At the BEEF-vdW level, orthorhombic neodymium orthoferrite (remark: in its own antiferromagnetic order; 4f moments left out) shows a net moment of 0.00 μB/formula unit.
At the DFT-LDA level, Cr2Ge2STe3 [R3m] (remark: another spin order may be lower) shows a net magnetisation per formula unit of 8.00 μ_B.
According to r2SCAN meta-GGA, Cr2CAs [R-3m] has a total moment μ_tot of 0.00 μB per formula unit.
At the r2SCAN+rVV10 level, InTiSeBr5 [P2/m, monoclinic] shows a total magnetic moment of 0.00 μB/formula unit.
According to HSE06 hybrid DFT, L12 Fe3Ga has a magnetic moment of 8.50 μB per formula unit.
At the r2SCAN meta-GGA level, Mn2Fe3Ni2 [C2/m, monoclinic] (remark: not the ground state) shows a total magnetic moment of 15.40 μB/formula unit.
According to r2SCAN+rVV10, ZnNb2SbTe3 [Pm, monoclinic] has a net magnetic moment of 0.00 μB per formula unit.
At the r2SCAN meta-GGA level, Nb2FeNi3 [P6_3/mmc, hexagonal] shows a magnetic moment of 4.1 μB/formula unit.
According to optB88-vdW, GaFeO3 [R32, rhombohedral] (remark: not the ground state) has a net moment per formula unit of 5.00 μB.
At the r2SCAN+rVV10 level, antimony selenide [P2_1/c, monoclinic] shows a total magnetic moment of 0.00 μB per formula unit.
According to DFT-LDA, Nb4C3N [R-3m, rhombohedral] has a total magnetic moment of 0.00 μB/formula unit.
According to r2SCAN meta-GGA, ScRh2Al [Fm-3m] has a net moment of 0.00 μB/formula unit.
At the r2SCAN meta-GGA level, Sc2MoC2Se [P-3m1] shows a magnetic moment of 0.00 μB per formula unit.
At the r2SCAN+U level, lithium manganese silicate [P2_1, monoclinic] shows a net magnetic moment of 0.00 μB per formula unit.
According to r2SCAN meta-GGA, C14 NdOs2 (remark: 4f moments left out) has a magnetic moment of 0.00 μB/formula unit.
At the MS2 level, TiAu2 [I4/mmm, tetragonal] (remark: in its own antiferromagnetic order) shows a total magnetic moment of 0.00 μB per formula unit.
At the r2SCAN meta-GGA level, MnAuO3 [P2_1/m, monoclinic] (remark: not the ground state) shows a total magnetic moment of 4.0 μB per formula unit.
According to r2SCAN meta-GGA, CaRuSi [P4/nmm, tetragonal] has a net moment per formula unit of 0.00 μB.
At the vdW-DF-cx level, Sn2S3 [R-3m] shows a magnetic moment per formula unit of 0.00 μB.
At the r2SCAN meta-GGA level, CrCoGe [Cmcm, orthorhombic] (remark: another spin order may be lower) shows a magnetic moment of 3.41 μB per formula unit.
At the HSE06 hybrid DFT level, α-ferric oxide (remark: in its own antiferromagnetic order) shows a total magnetic moment of 0.00 μB/formula unit.
According to r2SCAN meta-GGA, Ti3WMo2B4 [Amm2, orthorhombic] has a net moment of 0.00 μB/formula unit.
At the r2SCAN+rVV10 level, Cs2Al2O3(O2) [C2/m, monoclinic] shows a magnetic moment of 0.00 μB/formula unit.
At the r2SCAN+rVV10 level, PtSn3Se4S4 [R-3m] shows a magnetic moment of 0.00 μB per formula unit.